DFT results

Cu2GaAlS4 (I-4) by DFT (r2SCAN) (remark: signs depend on the cell's orientation) → Pockels coefficient (r41) -0.99 pm/V, Pockels coefficient (r63) -0.93 pm/V, Pockels coefficient (r51) 0.20 pm/V, Pockels coefficient (r13) 0.18 pm/V
La<sub>3</sub>CuCo<sub>2</sub>O<sub>9</sub> (No. 165) by r2SCAN+U → nearest neighbours (Co–O) 1.94 Å, nearest neighbours (Cu–O) 1.98 Å, nearest neighbours (La–O) 2.43 Å
CaAg<sub>2</sub>CrF<sub>8</sub> (No. 10) by hybrid DFT (HSE06) → calculated band gap 0.6 eV
Y<sub>2</sub>TeSe<sub>2</sub> (No. 71), Dy-for-Y substitution (Dy<sub>Y</sub>), growth conditions giving the lowest defect formation energy by r2SCAN+rVV10 with HSE06 band edges → formation energy with Fermi level in mid gap 0.07 eV
Ba<sub>2</sub>CaCl<sub>6</sub> (No. 189) by DFT (r2SCAN) → calculated band gap 4.6 eV
Ag2HgSnTe2S2 (C2), silver vacancy (V_Ag), in the growth that favours it most by r2SCAN+rVV10 with HSE06 band edges → formation energy with Fermi level in mid gap 0.40 eV
TiFe<sub>4</sub>Al<sub>8</sub> (No. 139) by DFT (r2SCAN) → calculated band gap 0.0 eV
Gd2CI (P63/mmc), 155Gd Mössbauer spectrum by DFT (r2SCAN) → isomer shift against a source in SmPd3 (Gd) 0.40 mm/s, quadrupole coupling (Gd) 4.91 mm/s, field gradient Vzz (Gd) 11.2 ×10²¹ V/m², field gradient's asymmetry (Gd) 0.00
Ti<sub>4</sub>PdC<sub>2</sub> (No. 63) by DFT (r2SCAN) → unscreened plasma energy of free electrons 3.19 eV, least unscreened plasma energy over polarisations 1.84 eV, lowest plasmon 15.31 eV, sunlight absorbed by an opaque piece 45 %, daylight through a 10 nm film 30 %, width of hyperbolic range 0.00 eV
HfN (100) contact to BeTe (110) by r2SCAN+rVV10 with HSE06 band edges (remark: this method failed a lab check: a barrier's change between two metals on one substrate) → electron barrier 0.923 eV, hole barrier 1.46 eV
Y<sub>2</sub>Co<sub>2</sub>In (No. 65) by DFT (r2SCAN) → magnetic moment 0.0 μB per atom
Rh5AgP (P4/mmm) by DFT (r2SCAN) → density 10.76 g/cm³, mean distance to the nearest neighbour 2.476 Å, lattice constant a 3.891 Å, lattice constant c 6.661 Å, mean distance from the Rh site to its first shell of neighbours 2.608 Å
In<sub>2</sub>WO<sub>6</sub> (No. 136) by hybrid DFT (HSE06) → electronic permittivity 4.59, refractive index 2.14, birefringence 0.102, reflectance below the gap 0.132, electronic polarisability 14.4 Å³ per formula unit
Zr<sub>4</sub>AuC<sub>2</sub> (No. 63) by DFT (r2SCAN) (remark: metallic, and in good metals electrons carry most of the heat) → bulk over shear modulus 1.83, longitudinal sound speed 5.94 km/s, transverse sound speed 3.34 km/s, mean sound speed 3.71 km/s, Debye temperature 432 K, minimum lattice thermal conductivity 1.1 W/(m K)
TaAu5 (P4/mmm) by rMS-RPBEl → density of states within about 0.2 eV of the Fermi level 0.441 states/eV per atom
YCuSn<sub>3</sub> (No. 57) by DFT (r2SCAN) → states at the Fermi level 0.45 per eV per atom
BaNbO(IO<sub>3</sub>)<sub>5</sub> (No. 9) by DFT (r2SCAN) → electrons per atom (filled shells, Ba 5p) 5.9, band centre from the valence band top (filled shells, Ba 5p) -9.82 eV, electrons per atom (filled shells, Nb 4d) 2.6, band centre from the valence band top (filled shells, Nb 4d) -3.46 eV, electrons per atom (filled shells, I 5p) 2.2, band centre from the valence band top (filled shells, I 5p) -4.88 eV
Mo<sub>2</sub>BC (No. 63), neutral B vacancy (V<sub>B</sub>), B-rich growth conditions by DFT (r2SCAN) → unrelaxed formation energy 1.12 eV, change of net moment 0.0 μB
NiSeO<sub>4</sub>·H<sub>2</sub>O (No. 15) by r2SCAN+U → energy above hull 0.0 meV/atom, density 3.91 g/cm³; vs experiment: density = 3.932 g/cm³ (298 K, X-ray density, X-ray powder diffraction)
BaAl(BO<sub>3</sub>)F<sub>2</sub> (No. 190) by DFT (r2SCAN) → magnetic moment 0.0 μB per atom
Sr<sub>2</sub>PtAuGa<sub>12</sub> (No. 139), at the lattice parameters of Sr<sub>2</sub>PtAuAl<sub>12</sub> by PET-OMAD-S (machine-learned potential) → elastic constant C44 24.62 GPa, Poisson's ratio (Hill average) 0.341, longitudinal speed of sound in a polycrystal 3.361 km/s, transverse speed of sound in a polycrystal 1.649 km/s, elastic Debye temperature 203.2 K
wollastonite-type CaGeO<sub>3</sub>, F-for-O substitution (F<sub>O</sub>), 2i position, fractional coordinates 0.23, 0.64, 0.54 by r2SCAN with HSE06 band edges → transition level above valence band (+1/-1) 3.51 eV, transition level below conduction band (+1/-1) 1.91 eV
RbMgVI<sub>6</sub> (No. 5) by r2SCAN+U+rVV10 → electron mass (normal to the bc plane) 3.5 m_e, electron mass (along b) 6.9 m_e
LaNiGeSi (No. 63) by DFT (r2SCAN) → field gradient Vzz (Si) -4.06 ×10²¹ V/m², field gradient's asymmetry (Si) 0.29